Computed values

Formula & Space group & Case & Method & Remark & Surface energy [J m-2] \\
\hline
BaPt2Sn2 & P21/m & (100) face, Sn termination above Pt & r2SCAN meta-GGA & - & 0.8 \\
LiGe2SbTe4 & R3m & (0001) face & r2SCAN+rVV10 & - & 0.4 \\
SrOsAl4 & Pmma & (001) surface & r2SCAN meta-GGA & - & 0.8 \\
Y3ZrN4 & Cmmm & (010) surface & r2SCAN meta-GGA & - & 1.2 \\
ZrNi4Ag & F-43m & (100) face, half a plane of Ag termination above 2 Ni & r2SCAN meta-GGA & - & 2.3 \\
CuAu-ordered Ga2AsP & P-4m2 & (112) surface & r2SCAN+rVV10 & - & 0.9 \\
CsAlH2 & Cmcm & (100) face, 8.9 Å thick film & vdW-DF3-opt2 & doubtful: it includes the strain energy of another functional's geometry & 0.4 \\
SrPdPt & Imma & (011) face, half a plane of Pd termination above Sr & r2SCAN meta-GGA & - & 1.1 \\
GeC6P2H18Cl4 & P21/c & (10-2) face & r2SCAN+rVV10 & - & 0.1 \\
hexagonal C40 titanium disilicide & - & (21-30) face & r2SCAN meta-GGA & - & 1.9 \\
Mn3Al2Si3 & P-1 & (10-1) face, MnAl termination above Si & r2SCAN meta-GGA & - & 1.5 \\
MgNi2P2 & I4/mmm & (100) face, 9.6 Å thick film & GGA-PBEsol & - & 1.2 \\